Computed values

crystal & symmetry & functional & result & lab value \\
\hline
caesium tantalate (CsTaO$_{3}$) & R3m & r²SCAN, of the electrons alone, at long wavelengths & refractive index 2.110; birefringence 0.134 & - \\
NaOH & P21 & r²SCAN, of the electrons alone, at long wavelengths & refractive index 1.515; birefringence 0.030 & NaOH (orthorhombic, Cmcm): refractive index 1.47 (at 589 nm, middle principal value) \\
LiLaTiO$_{4}$ & P4/nmm & r²SCAN, of the electrons alone & refractive index 2.139; birefringence 0.079 & - \\
AlNaCs2Sb2 & Ibam, no. 72 & r²SCAN, of the electrons alone, at long wavelengths & refractive index 2.555; birefringence 0.442 & - \\
KCuThTe$_{3}$ & Cmcm & r²SCAN, of the electrons alone & refractive index 2.618 & - \\
RbNaMg$_{2}$F$_{6}$ & P4mm & r²SCAN, of the electrons alone, at long wavelengths & refractive index 1.417; birefringence 0.001 & - \\
MgBr2O4 & P21/c & r²SCAN, of the electrons alone, at long wavelengths & refractive index 1.757; birefringence 0.164 & - \\
Na$_{2}$TiWO$_{6}$ & P2$_{1}$/c & r²SCAN, of the electrons alone, at long wavelengths & refractive index 2.475; birefringence 0.021 & - \\